Sc2CuZn (Fm-3m, No. 225) by r²SCAN -> C_abs/V of a small sphere in water (400–700 nm) 20 μm²/μm³, C_abs/V of a small sphere in water (700–1350 nm) 11 μm²/μm³
Ti4NbC4 (I4/m, No. 87) by r²SCAN -> imaginary part of the dielectric constant due to interband transitions at 3 eV 13, imaginary part of the dielectric constant due to interband transitions at 5 eV 11
CrFe2Rh (I-4m2, No. 119) by r²SCAN (remark: metallic, and in good metals electrons carry most of the heat) -> K/μ 2.40, longitudinal sound velocity v_L 5.44 km/s, transverse sound velocity 2.82 km/s, average speed of sound 3.15 km/s, θ_D 399 K, minimum lattice thermal conductivity κ_min 1.1 W m⁻¹ K⁻¹
MgBO2F (Pbca, No. 61), gap: G0W0, wavelength: 150, thickness: 500 by r2SCAN with independent particles and G0W0's gap -> polarization anisotropy of the absorption onset 0.21 eV, α at λ = 150 nm 0.00 per μm, maximum theoretical power conversion efficiency (PCE) of a solar absorber layer 500 nm thick 0.0 %, IPA optical dielectric constant 2.31, constringence 148.1